Computed values

1. monoclinic Ca2GeP2 in P21/c: r2SCAN m_e* at 6° from c 0.31 m0, electron effective mass along b 0.54 m0, effective mass of conduction electrons along a direction inclined 6° to the reciprocal lattice vector a* 3.3 m0
2. Fe2PdS4 in Cmmm: r²SCAN+rVV10 ρ 4.74 g cm⁻³, formation energy ΔE_cp relative to the most competing phases 98 meV per atom, atomization energy per atom 4.23 eV/atom, DOS at E_F 0.28 per eV per atom
3. rhombohedral ZnGeO3 in R32: HSE06 formation energy from the elements -1.6 eV/atom
4. trigonal MgGeTeO6 in P-31c, fluorine at the oxygen position (F_O): HSE06 (0/+) charge transition level above the VBM 3.69 eV, (0/+) charge transition level below the CBM 1.04 eV, (-/0) charge transition level above the VBM 3.77 eV, (-/0) charge transition level below the CBM 0.96 eV
5. cubic GeAs2 in Pa-3: LDA frequency of the lowest Γ-point optical mode (negative values denote imaginary frequencies) 54.69 cm⁻¹
6. Mo on c-BN(001): r2SCAN interfacial energy per unit area (γ_int) 4.62 J/m²
7. tetragonal Mg3Ta2O8 in I41/a: r2SCAN magnetization M 0.0 μ_B/atom
8. tetragonal Li3Pd4Sb in I4/mmm: r2SCAN formation energy from the elements -0.5 eV/atom
9. P21/m TaSe3(10-1) on R-3m LaSb5O12(10-11): r²SCAN+rVV10 (remark: this method failed a lab check: work of separation) separation work 0.36 J/m²
10. monoclinic Na3Sr2SbO6 in C2/m: HSE06 theoretical band-gap energy 4.0 eV
11. cubic SiC2N4 (110)/cubic CuBr (110): r²SCAN+rVV10 separation work 0.46 J/m², shortest nearest-neighbour distance across the interface 1.93 Å, interfacial dipole -0.71 eV
12. monoclinic InAlTe3 in Cc: r²SCAN+SOC atomic volume 35 Å3/atom